Within r2SCAN, CoAuSnSe₃ [Cmcm, no. 63] is found to have a DOS at EF with SOC of 0.27 per eV per atom.
MgRhIrZn [F4̄3m, no. 216] was studied in r2SCAN, where its DOS at EF with SOC equals 0.63 per eV per atom and its spin-orbit-corrected cohesive energy E_coh equals 4.04 eV/atom.